{"formula": "YO", "sg": "P4/nmm", "xc": "r²SCAN+rVV10", "D_calc [g/cm3]": 4.14, "decomposition energy ΔE_d (compound minus competing phases) [meV atom⁻¹]": 56, "cohesive energy of the solid [eV atom⁻¹]": 6.81, "electronic DOS g(E_F) [per eV per atom]": 0.34}